Computed values

compound, symmetry, system, theory, remark, result, experiment
CrZn2SbO6, #11, -, r2SCAN+U, -, hull distance 93 meV atom⁻¹; mass per unit volume 6.49 g/cm3; formation enthalpy with spin-orbit coupling -1.805 eV per atom, -
CrFe2Ni, Cmm2, -, r2SCAN, -, distance between the nearest chromium and nickel atoms 2.42 Å; minimum Fe–Fe interatomic distance 2.44 Å, -
C9H16ClCuNO8, P-1, -, r2SCAN+rVV10, -, single-crystal elastic constant C45 0.6 GPa; single-crystal elastic constant C46 0.0 GPa; single-crystal elastic constant C56 -0.7 GPa, -
Mg4Se3S, #25, -, Boltzmann equation in r2SCAN+rVV10, -, "coherence fraction κ_C/(κ_P + κ_C) at 300 K from r2SCAN BTE calculations 0.77 %; ratio of maximum to minimum directional lattice thermal conductivity at 300 K from the Boltzmann transport equation with the r2SCAN functional 1.30; lattice thermal conductivity along the least conductive direction at 300 K (BTE, r2SCAN) 13.19 W/mK; r2SCAN Boltzmann-equation mean phonon linewidth relative to frequency at 300 K 0.74 %; average lattice thermal conductivity at 300 K (r2SCAN+rVV10) 14.72 W/mK", -
MgMo3S4, P-1, -, HSE06, -, calculated min. direct gap 2.00 eV, -
Am3O4Br, #63, -, r2SCAN, -, Br 4p orbital occupancy per atom 5.3; centroid of the occupied Br 4p PDOS (E_VBM = 0) -4.10 eV, -
Bi2NiMnO6, C2/c, -, r2SCAN+U, -, Ni NQCC (absolute value) 3.72 MHz; highest Ni NQR frequency 1.87 MHz; EFG tensor eigenvalue V_zz for Mn -1.89 ×10²¹ V/m²; (V_xx − V_yy)/V_zz at the Mn site 0.63; Mn NQCC (absolute value) 15.1 MHz; highest Mn NQR frequency 4.25 MHz, -
CuYPbSe2S, #63, -, r2SCAN, -, avg. Bader vol. (Pb) 24.3 Å³; avg. Bader vol. (Y) 14.5 Å³; avg. Bader vol. (Cu) 13.8 Å³; avg. Bader vol. (Se) 30.4 Å³; avg. Bader vol. (S) 25.3 Å³, -
Si2S3Se, #2, P-1 order with 50% unlike pairs, HSE06+D3, -, energy relative to the Cm ordering -0.038 meV atom⁻¹, -
ErTb2K3O6, #12, -, r2SCAN, 4f levels left out, hull distance 1 meV atom⁻¹; mass per unit volume 6.04 g/cm3, -
melt-quenched amorphous TaBaOx (Ta:Ba = 75:25), -, -, r2SCAN with HSE06's shift, a learned potential made the glass, calculated Tauc-plot optical bandgap 4.940 eV; refractive index at 633 nm 1.979, -
β-Gd2B4O9, -, "(100) slab, outermost layer half a plane of B, subsurface O", r2SCAN, -, site-projected magnetic moment of the outermost Gd atoms 6.84 Bohr magnetons, -
BiCs2OF5, #107, -, PBE0, -, volume per atom 24 A^3/atom, -
alpha-cesium lead trichloride, -, -, MACE-MPA-0 (machine-learned potential), -, lowest ω_opt(Γ) (< 0 if imaginary) 18.33 cm⁻¹, -
BeAg2SiS4, I-4, -, r2SCAN, -, electron effective mass m* 0.26 m_0, -
Zn8SSe7, #156, -, PBEsol, -, "lowest ω_opt(Γ) (< 0 if imaginary) 25.57 cm⁻¹; direction-averaged lattice contribution to the thermal conductivity at 300 K 13.50 W/mK; κ_L (⊥ c, 300 K) 14.13 W/mK; lattice thermal conductivity κ_L along c at 300 K 12.25 W/mK; average κ_L at 300 K (isotopically pure) 14.01 W/mK", -
BiAgSr, #194, free holes, r2SCAN with spin–orbit coupling, "The undoped crystal's own electrons and holes change the coefficient by 10 μV/K or more up to 10¹⁹ per cm³ at 300 K, up to 10²⁰ at 600 K and up to 10²⁰ at 900 K, and the second set's often at heavier doping and lower temperature too. Those values, of which some even have their sign reversed, hang on the overlap, and on giving electrons and holes the same relaxation time. r2SCAN can close a real gap", Seebeck coefficient S at T = 300 K and doping concentration 1e+18 cm⁻³ -48 μV/K; Seebeck coefficient S at T = 300 K and doping concentration 1e+20 cm⁻³ 40 μV/K, -
SbSe, #164, -, r2SCAN+rVV10, -, compression modulus 34 GPa, -
TbKS2, #166, "(11-20) slab, 4.0 Å film", HISS, -, surface ionization energy 6.1 eV, -
RuMgBaLiSi, #129, -, r2SCAN, -, mass per unit volume 4.16 g/cm3; energy relative to the most stable decomposition products 63 meV atom⁻¹; atomization energy per atom 3.59 eV per atom; density of states at the Fermi energy 0.56 per eV per atom, -
V, Im-3m, +2.25% uniaxial strain along [111], EV93, -, calculated bandgap 0.0 eV, "unstrained V (Im-3m): band gap = 0 eV (a metal, no gap)"
U2Fe12P7, P-6, -, r2SCAN, -, distance between the nearest iron and phosphorus atoms 2.15 Å; distance between the nearest uranium and phosphorus atoms 2.87 Å, -
TiZrMgO5, #8, "neutral V_Zr defect (site 2 of 2), 48-atom cell", r2SCAN+D3(BJ)-ATM, -, net μ_spin per cell 4 Bohr magnetons; maximum atom-resolved spin moment 0.673 Bohr magnetons, -
NiLaSi3, #107, -, r2SCAN, -, La 5d orbital occupancy per atom 2.4; mean energy of the filled lanthanum 5d states measured from the Fermi level -3.72 eV; La 4f orbital occupancy per atom 0.3; mean energy of the filled lanthanum 4f states measured from the Fermi level -2.01 eV; Ni 3d orbital occupancy per atom 8.9; mean energy of the filled nickel 3d states measured from the Fermi level -2.79 eV, -
Rb6OSI2, #225, -, r2SCAN+rVV10, -, formation energy per atom -1.4 eV per atom, -
HgZn3Se2Te2, Pm, -, r2SCAN, -, lowest ω_opt(Γ) (< 0 if imaginary) 24.88 cm⁻¹, -
F-43m YNiSb(110) on F-43m SiC(110), -, -, r2SCAN+rVV10 with HSE06 band edges, -, ΔE_v (film relative to the substrate) 1.46 eV; ΔE_c (film relative to the substrate) -0.364 eV, -
CsBaTaS4, P21/m, -, r2SCAN+rVV10, -, electron density-of-states effective mass 2.4 m_0; effective density of states for electrons at T = 300 K 9.2e+19 per cm³; energy distance from the lowest conduction band to the next 0.21 eV; valence-band hole effective mass 1.8 m_0; hole DOS mass m_dh 3.7 m_0; effective density of states in the valence band at 300 K 1.8e+20 per cm³, -
Nb2Ag3K3S8, #15, -, r2SCAN+rVV10, -, formation energy per atom -1.0 eV per atom, -
GaPt2Mg6, #71, -, r2SCAN, -, spectral extent of optical hyperbolicity 0.00 eV; mean imaginary dielectric constant ε₂ due to interband transitions at wavelengths of 800 to 2500 nm 53, -
Sn3As2Te6, P-3, -, r2SCAN+rVV10, -, "CIE L* 77; CIE a* -1; b* -3; CIE 1976 a,b chroma 3", -
indium oxide bromide, #59, -, r2SCAN+rVV10 and r2SCAN, -, Fröhlich coupling constant α for electrons 1.35; electron-polaron binding energy E_b 52 meV; polaron effective mass m*_p (electron) 0.36 m_0; average LO phonon energy 38 meV, -